First-principles data

compound  symmetry  system  functional  remark  result  experiment
AuCu3-type LaPd3  -  -  optB88-vdW  -  unit-cell edge length a 4.226 Å  a = 4.233 Å (ordered Cu3Au type)
HgAuO2  P-1, triclinic  -  r2SCAN+SOC  -  spin-splitting energy ΔE (VB) 0.00 meV; k-linear spin-splitting coefficient of the valence band 0.00 eV Å; spin-orbit-induced spin splitting in the conduction band 0.00 meV; conduction-band spin-splitting constant α 0.00 eV Å  -
YRu  Pm-3m, cubic  -0.75% uniaxial deformation along [111]  SevenNet-l3i5 (machine-learned potential)  -  atomic volume 20 Å³ per atom  -
Tl3Re2OBr10  I4/mmm, tetragonal  -  r2SCAN+rVV10  -  theoretical lowest direct bandgap 0.28 eV; theoretical band gap with SOC 0.12 eV  -
YCuSe2  R-3m  -  LDA  without LO-TO splitting  highest optical phonon frequency at Γ 342 1/cm  -
aluminum niobate  P2/c, monoclinic  -  r²SCAN  -  effective mass of electrons at an angle of 8° to the normal of the ab plane 1.1 m₀; electron effective mass along b 2.4 m₀; m_e* at 8° from a 2.8 m₀  -
TiNb2Ru4Al  R-3m, rhombohedral  (0001) plane strained biaxially by -2%  GGA-PBEsol  -  DOS within ~0.2 eV of E_F 0.350 states/eV per atom; total energy per atom referenced to zero strain 15.46 meV per atom; average in-plane stress (tensile positive) -8.776 GPa  -
Bi14MoO24  P1, triclinic  -  r²SCAN  signs depend on the cell's orientation  second-order NLO tensor element d13 0.52 pm/V; second-order NLO tensor element d11 -0.42 pm/V; second-order NLO tensor element d23 -0.10 pm/V; second-order NLO tensor element d14 -0.07 pm/V  -
CaPtNpO6  P-31c, trigonal  -  r²SCAN  -  N_v at 300 K 1.3e+20 cm^-3; E(VB) − E(VB−1) in the spin channel of the valence-band maximum 0.00 eV; energy offset to the valence-band maximum of the other spin channel 0.03 eV  -
hafnia  -  copper hopping between interstitial positions, polar orthorhombic, charge state +2, unpaired electrons: 1  CCSD(T) embedded in RPA+  this method missed its lab check  energy barrier to migration along [0 0 1] 2.03 eV  -
C17H26N2O9  P1, triclinic  -  r2SCAN+rVV10  -  energy separation between the two highest valence bands 0.56 eV  -
CaLa2Y2  R-3m, rhombohedral  -  r²SCAN  -  reflectance at 450 nm 61 %; reflectance at 550 nm 59 %; reflectance at 633 nm 59 %; reflectance at 650 nm 59 %  -